1. LaO₉Ta₃ [Pnma, No. 62], N-on-O substitution (N_O), Wyckoff position 8d at (0.03, 0.03, 0.16): r2SCAN with HSE06 band edges unpaired electrons (charge +3) 0.00, unpaired electrons (charge +2) 1, unpaired electrons (charge +1) 0.00, unpaired electrons (charge -1) 0.00
2. B₂S₄Sr [P2₁/c, No. 14], S vacancy (V_S), reduced coordinates (0.37, 0.6, 0.83), position 4e: r2SCAN with HSE06 band edges (remark: further charges may be stable) unpaired electrons (charge +2) 0.00, unpaired electrons (charge 0) 0.00, unpaired electrons (charge -1) 1, unpaired electrons (charge -2) 0.00
3. MoO₆Te [R-3, No. 148], native O interstitial (Oᵢ): r2SCAN with HSE06 band edges unpaired electrons (charge +3) 1, unpaired electrons (charge +2) 0.00, unpaired electrons (charge +1) 1, unpaired electrons (charge 0) 0.00
4. LaSeF [P63/mmc], Se on F's site: r2SCAN with HSE06 band edges unpaired electrons (charge +3) 0.00, unpaired electrons (charge +2) 1, unpaired electrons (charge +1) 0.00, unpaired electrons (charge -1) 0.00
5. Mg₂O₈Pt₃ [C2/m, No. 12], Pt vacancy (V_Pt), 2a site at (0, 0, 0): r2SCAN with HSE06 band edges (remark: further charges may be stable) unpaired electrons (charge 0) 2, unpaired electrons (charge -2) 2, unpaired electrons (charge -3) 1
6. N₃VZn₂ [Cmc2₁, No. 36], C-on-N substitution (C_N), 4a site at (0, 0.35, 0.85): r2SCAN with HSE06 band edges unpaired electrons (charge +3) 0.00, unpaired electrons (charge +1) 0.00, unpaired electrons (charge 0) 1, unpaired electrons (charge -1) 0.00
7. As₂BaGe₂ [P4₂mc, No. 105], Sn-on-As substitution (Sn_As): r2SCAN+rVV10 with HSE06 band edges unpaired electrons (charge 0) 1, unpaired electrons (charge -1) 0.00
8. dipotassium tritelluride [Pnma, No. 62], As-on-Te substitution (As_Te), crystallographic site 4c, frac. coords. [0.38, 0.25, 0.19]: r2SCAN+rVV10 with HSE06 band edges (remark: further charges may be stable) unpaired electrons (charge 0) 1, unpaired electrons (charge -1) 0.00
9. K₂AlF₅·H₂O [Cmcm, No. 63], Si-on-Al substitution (Si_Al): r2SCAN with HSE06 band edges unpaired electrons (charge +1) 0.00, unpaired electrons (charge 0) 1, unpaired electrons (charge -1) 0.00
10. pyrite-type tin(IV) oxide [Pa-3, No. 205], Sn vacancy (V_Sn): r2SCAN with HSE06 band edges (remark: further charges may be stable) unpaired electrons (charge +4) 0.00, unpaired electrons (charge +3) 1, unpaired electrons (charge +2) 0.00, unpaired electrons (charge 0) 2, unpaired electrons (charge -4) 0.00
11. Ga₂GeN₄Zn [I-42m, No. 121], Mg-on-Ga substitution (Mg_Ga): r2SCAN with HSE06 band edges (remark: further charges may be stable) unpaired electrons (charge 0) 1, unpaired electrons (charge -1) 0.00
12. zinc selenite [Pnma, No. 62], F-on-O substitution (F_O), Wyckoff position 8d at (0.19, 0.08, 0.37): r2SCAN with HSE06 band edges unpaired electrons (charge +1) 0.00, unpaired electrons (charge 0) 1, unpaired electrons (charge -1) 0.00
13. BaMg₂P₂ [P-3m1, No. 164], P vacancy (V_P): r2SCAN+rVV10 with HSE06 band edges (remark: further charges may be stable) unpaired electrons (charge +3) 0.00, unpaired electrons (charge +2) 1, unpaired electrons (charge +1) 0.00
14. Ca2PdO4 [Pbam], Ca vacancy: r2SCAN with HSE06 band edges unpaired electrons (charge 0) 0.00, unpaired electrons (charge -1) 1, unpaired electrons (charge -2) 0.00
15. Ba3(AsO4)2 [R-3m], W on As's site: r2SCAN with HSE06 band edges unpaired electrons (charge +1) 0.00, unpaired electrons (charge 0) 1, unpaired electrons (charge -1) 0.00
16. samarium oxide fluoride [R-3m, No. 166], O vacancy (V_O): r2SCAN with HSE06 band edges (remark: further charges may be stable) unpaired electrons (charge +2) 0.00, unpaired electrons (charge +1) 1, unpaired electrons (charge 0) 0.00, unpaired electrons (charge -1) 1